Computed values

HfZrV2S4Se4 (C2/m, no. 12) was studied in rev-vdW-DF2, where its unit cell volume (24 atoms) equals 503.6 Å³.
Heusler Cu2MnIn was studied in LDA, where its unit cell volume equals 216.0 Å³ and its number of atoms in the cell equals 16.
Within r²SCAN+U, Li3NiCoO5 (P-1, no. 2) is found to have a unit cell volume (Z = 2) of 158.0 Å³ and a volume per atom of 7.900 Å³.
Within PET-MAD-S 1.6 (machine-learned potential), TlCdI3 (Cmcm, no. 63) is found to have a cell volume V of 744.8 Å³ and a number of formula units Z of 4.
Within r²SCAN+U, BaMnF4 (Cmc2_1, no. 36) is found to have a unit cell volume (Z = 4) of 382.6 Å³.
rhombohedral Al4C3 (R-3m, no. 166) was studied in r2SCAN, where its unit-cell volume (hexagonal axes, 21 atoms) equals 240.7 Å³.
InAgTe2 (P-42_1m, no. 113) was studied in LDA, where its unit cell volume equals 220.8 Å³ and its number of formula units Z equals 2.
Within MACE-MPA-0 (machine-learned potential), Ca8AgPd3 (P422, no. 89) is found to have a unit cell volume (12 atoms) of 347.2 Å³.